Within r2SCAN meta-GGA, intermetallic Ca4PdAu (P4/mmm) is found to have an interband ε2 at 3 eV of 1.4 and an interband ε2 at 5 eV of 3.3. Within r2SCAN+rVV10, Th6Sb3AsP2 (C2/m) is found to have an average volume of thorium atoms by Bader partitioning of 24.3 Å3, an average volume of antimony atoms by Bader partitioning of 37.5 Å3, an average volume of arsenic atoms by Bader partitioning of 30.0 Å3 and an average volume of phosphorus atoms by Bader partitioning of 28.1 Å3. Y7Al2Te2 (Imm2) was studied in r2SCAN meta-GGA, where its heat of formation equals -0.76 eV per atom. intermetallic Sr3Zn3Bi (P6_3/m) was studied in r2SCAN meta-GGA, where its volume per atom equals 30.9 Å³ per atom. N incorporated on the O sublattice (N_{O}) in nickel scandium oxide Ni2Sc2O7 (Fd-3m) (Wyckoff site 48f, x = 0.34, y = 0.12, z = 0.12, chemical potentials fixed by the decomposition phases) was studied in r2SCAN with HSE06 band edges, where its defect formation energy of the +3 charge state for EF at the valence band edge equals 1.72 eV, its defect formation energy of the +2 charge state for EF at the valence band edge equals 2.35 eV, its defect formation energy of the +1 charge state for EF at the valence band edge equals 3.54 eV, its defect formation energy of the 0 charge state for EF at the valence band edge equals 4.52 eV and its defect formation energy of the -1 charge state for EF at the valence band edge equals 6.44 eV. intermetallic RhPt7Cu4 (P-3m1) was studied in r2SCAN meta-GGA, where its ρλ product along the least favorable axis equals 14.9 ×10⁻¹⁶ Ω m² and its spin polarization of the current equals 6 %. Within r2SCAN+rVV10, the lanthanum titanium selenide La3TiSe6 (Cmc2_1) is found to have a closest Ti–Se contact distance of 2.45 angstrom and a closest La–Se contact distance of 2.93 angstrom. Within r2SCAN-L, beta-Sn (I41/amd) (-1% uniaxial strain along [001]) is found to have a DOS near EF (about ±0.2 eV) of 0.483 states/eV per atom, an avg. Fermi velocity vF of 12.33 10⁵ m/s, a ΔE vs. the undeformed cell of -0.060 meV atom⁻¹ and a uniaxial tensile stress (negative in compression) of -0.510 GPa. the sodium lithium manganese oxide Na3LiMn2O6 (C2/m) was studied in r2SCAN+U, where its heat of formation equals -2.03 eV per atom. Within WC, the lutetium zirconium oxide Lu2ZrO5 (C2/c) is found to have a theoretical direct gap Eg,dir of 4.167 eV. the cesium lanthanum gadolinium sulfide Cs2LaGdS4 (P-3m1) was studied in r2SCAN+rVV10, where its ab-plane effective electron mass equals 0.60 m₀ and its effective mass of electrons along the crystallographic c axis equals 0.76 m₀. Within r2SCAN meta-GGA, intermetallic Hf2Pt9Al (P4/mmm) is found to have a density of states at the Fermi level with spin-orbit coupling of 0.35 per eV per atom and an E_coh with spin-orbit coupling of 6.15 eV per atom.